Computed values

Crystal	Symmetry	System	Theory	Result
Ba8SrB6N12	Pm-3m	electrons	r²SCAN + SOC	Seebeck coefficient at 300 K (doping 1e+18 per cm³) -423 μV/K; Seebeck coefficient at 300 K (doping 1e+19 per cm³) -245 μV/K; Seebeck coefficient at 300 K (doping 1e+20 per cm³) -141 μV/K; Seebeck coefficient at 300 K (doping 1e+21 per cm³) -50 μV/K
Sn$_3$Fe$_{13}$	Pm-3m, no. 221	-	GGA-PBEsol	volume 12.5 Å³/atom
Na2MnO2	C2/c	-	r²SCAN+U shifted to the HSE06 gap	theoretical onset above band gap 0.19 eV; onset of direct absorption at 10 per μm 4.95 eV; direct absorption at 589 nm 0.00 per μm; efficiency of an ideal solar cell 0.5 μm thick by direct absorption 11.4 %
Al$_5$LiTe$_4$	I-4, no. 82	-	r²SCAN+rVV10	bulk modulus 40 GPa